Computed values

r2SCAN+rVV10 predicts that Sb3O2S3 (I4/mmm) has an interband ε2 (3 eV) of 8.4 and an interband ε2 (5 eV) of 12.

r2SCAN+rVV10 predicts that K2ZrSnTe4 (P2/m) has an interband ε2 (3 eV) of 3.9 and an interband ε2 (5 eV) of 9.8.

DFT (r2SCAN) gives Sc3Cu2Zn3 (P-62m) an interband ε2 (0.5 eV) of 91, an interband ε2 (0.75 eV) of 57, an interband ε2 (1 eV) of 32, an interband ε2 (1.25 eV) of 16, an interband ε2 (1.5 eV) of 19 and an interband ε2 (2 eV) of 15.

DFT (r2SCAN) gives the Sc-Rh-Al compound Sc4RhAl (F-43m) an interband ε2 (3 eV) of 10 and an interband ε2 (5 eV) of 6.8.

DFT (r2SCAN) gives the Ta-Pd-Pt compound TaPd2Pt5 (I4/mmm) an interband ε2 (3 eV) of 18 and an interband ε2 (5 eV) of 6.7.

r2SCAN+rVV10 gives Y8SiP3Te4 (R-3m) an interband ε2 (0.5 eV) of 1.2, an interband ε2 (0.75 eV) of 0.68, an interband ε2 (1 eV) of 0.86, an interband ε2 (1.25 eV) of 0.79, an interband ε2 (1.5 eV) of 4.1 and an interband ε2 (2 eV) of 7.2.

DFT (r2SCAN) gives the Y-Ag-Zn compound Y5AgZn4 (P4/mmm) an interband ε2 (3 eV) of 11 and an interband ε2 (5 eV) of 4.4.

r2SCAN+rVV10 predicts that MgSb3 (Cmcm) has an interband ε2 (0.5 eV) of 42, an interband ε2 (0.75 eV) of 23, an interband ε2 (1 eV) of 21, an interband ε2 (1.25 eV) of 31, an interband ε2 (1.5 eV) of 40 and an interband ε2 (2 eV) of 26.

DFT (r2SCAN) gives HfPt2Ag (P4/mmm) an interband ε2 (0.5 eV) of 3.7, an interband ε2 (0.75 eV) of 5.8, an interband ε2 (1 eV) of 10, an interband ε2 (1.25 eV) of 11, an interband ε2 (1.5 eV) of 15 and an interband ε2 (2 eV) of 18.

DFT (r2SCAN) predicts that the Hf-Pd-Au compound HfPd2Au6 (C2/m) has an interband ε2 (3 eV) of 15 and an interband ε2 (5 eV) of 6.6.

DFT (r2SCAN) predicts that ordered YPt2Ga1.5Al0.5 (P-4m2) has an interband ε2 (0.5 eV) of 82, an interband ε2 (0.75 eV) of 66, an interband ε2 (1 eV) of 40, an interband ε2 (1.25 eV) of 27, an interband ε2 (1.5 eV) of 23 and an interband ε2 (2 eV) of 13.

DFT (r2SCAN) gives the Ba-Ag-Ga-Al compound Ba2AgGa4Al3 (P-4m2) an interband ε2 (3 eV) of 17 and an interband ε2 (5 eV) of 5.0.

DFT (r2SCAN) gives the Ni-Cu-Al compound Ni6CuAl5 (Immm) an interband ε2 (3 eV) of 9.4 and an interband ε2 (5 eV) of 10.

DFT (r2SCAN) gives the Y-Mg-Au compound Y4MgAu5 (P4/mmm) an interband ε2 (3 eV) of 6.7 and an interband ε2 (5 eV) of 6.8.

r2SCAN+rVV10 predicts that cesium rubidium hafnium bromide (CsRb2HfBr8) (P2/m) has an interband ε2 (3 eV) of 0.01 and an interband ε2 (5 eV) of 1.8.

DFT (r2SCAN) gives lithium platinum antimonide (Li2PtSb) (F-43m) an interband ε2 (3 eV) of 6.3 and an interband ε2 (5 eV) of 9.7.

DFT (r2SCAN) gives the Sc-Mg-Zn compound ScMgZn4 (F-43m) an interband ε2 (0.5 eV) of 29, an interband ε2 (0.75 eV) of 58, an interband ε2 (1 eV) of 60, an interband ε2 (1.25 eV) of 33, an interband ε2 (1.5 eV) of 43 and an interband ε2 (2 eV) of 16.

DFT (r2SCAN) predicts that the La-Mg-In compound LaMgIn2 (Cmcm) has an interband ε2 (0.5 eV) of 42, an interband ε2 (0.75 eV) of 34, an interband ε2 (1 eV) of 31, an interband ε2 (1.25 eV) of 33, an interband ε2 (1.5 eV) of 30 and an interband ε2 (2 eV) of 22.

DFT (r2SCAN) gives the La-In-Bi compound La8In2Bi (C2/m) an interband ε2 (3 eV) of 10 and an interband ε2 (5 eV) of 5.2.

DFT (r2SCAN) gives niobium selenide (Nb2Se3) (P2_1/m) an interband ε2 (3 eV) of 11 and an interband ε2 (5 eV) of 12.

r2SCAN+rVV10 predicts that NbTeSe2 (P2/m) has an interband ε2 (0.5 eV) of 44, an interband ε2 (0.75 eV) of 37, an interband ε2 (1 eV) of 20, an interband ε2 (1.25 eV) of 16, an interband ε2 (1.5 eV) of 12 and an interband ε2 (2 eV) of 7.2.

DFT (r2SCAN) predicts that terbium rhodium silicide (TbRhSi3) (I4mm) has an interband ε2 (0.5 eV) of 32, an interband ε2 (0.75 eV) of 38, an interband ε2 (1 eV) of 31, an interband ε2 (1.25 eV) of 27, an interband ε2 (1.5 eV) of 32 and an interband ε2 (2 eV) of 23.

DFT (r2SCAN) gives the Sc-Rh-Ga-Sn compound Sc2Rh4GaSn (R-3m) an interband ε2 (3 eV) of 15 and an interband ε2 (5 eV) of 14.

DFT (r2SCAN) gives α-VIr (Cmmm) an interband ε2 (0.5 eV) of 9.4, an interband ε2 (0.75 eV) of 21, an interband ε2 (1 eV) of 29, an interband ε2 (1.25 eV) of 38, an interband ε2 (1.5 eV) of 35 and an interband ε2 (2 eV) of 43.

DFT (r2SCAN) gives the Sc-Fe-Al compound ScFe2Al10 (Cmcm) an interband ε2 (3 eV) of 23 and an interband ε2 (5 eV) of 11.

r2SCAN+rVV10 gives Pt3Y8PTe4 (R-3m) an interband ε2 (0.5 eV) of 55, an interband ε2 (0.75 eV) of 25, an interband ε2 (1 eV) of 13, an interband ε2 (1.25 eV) of 8.6, an interband ε2 (1.5 eV) of 5.3 and an interband ε2 (2 eV) of 3.0.

DFT (r2SCAN) predicts that HfZrGa2 (Amm2) has an interband ε2 (0.5 eV) of 22, an interband ε2 (0.75 eV) of 27, an interband ε2 (1 eV) of 24, an interband ε2 (1.25 eV) of 21, an interband ε2 (1.5 eV) of 18 and an interband ε2 (2 eV) of 15.

DFT (r2SCAN) predicts that the La-Ir-Zn compound La4IrZn (F-43m) has an interband ε2 (3 eV) of 9.7 and an interband ε2 (5 eV) of 6.4.

DFT (r2SCAN) gives the La-Mg-Cu compound LaMg8Cu4 (I4/mmm) an interband ε2 (3 eV) of 9.8 and an interband ε2 (5 eV) of 3.5.

DFT (r2SCAN) predicts that PdAuBi2 (P-3m1) has an interband ε2 (3 eV) of 11 and an interband ε2 (5 eV) of 5.8.

DFT (r2SCAN) gives La2CuGa (P4/mmm) an interband ε2 (3 eV) of 9.2 and an interband ε2 (5 eV) of 8.3.

DFT (r2SCAN) predicts that scandium gold sulfide (Sc2AuS) (Cmcm) has an interband ε2 (3 eV) of 6.0 and an interband ε2 (5 eV) of 6.0.